Simulation summary

| formula | space group | method | result |
|---|---|---|---|
| Mg$_3$O$_2$Se | No. 44 | r²SCAN+rVV10 | unit cell volume 2123 Å³; number of formula units Z 24 |
| CO2 | P6222 | PBE+D3(BJ) | volume of the unit cell (9 atoms) 73.74 Å³ |
| Pb2Mg2SnSe5 | R3m | GGA-PBEsol | cell volume V (hexagonal axes) 1491 Å³; number of formula units Z 6 |
| SnIn | No. 221 | GGA-PBEsol | volume of the unit cell (Z = 1) 52.27 Å³; volume per atom 26.14 Å³ |
| C$_{14}$H$_{18}$Br$_2$At$_2$N$_2$ | No. 2 | r2SCAN meta-GGA | cell volume V (Z = 1) 506.2 Å³ |
| AlIrRuHf | No. 216 | mBEEF | unit cell volume 237.5 Å³; number of atoms in the cell 16 |
| InYBa$_2$Se$_5$ | No. 36 | HSEsol | unit cell volume 1048 Å³; number of atoms in the cell 36; volume per atom 29.12 Å³ |
| BeGeAs$_2$ | No. 160 | revTPSS | cell volume (hexagonal axes, Z = 3) 239.1 Å³ |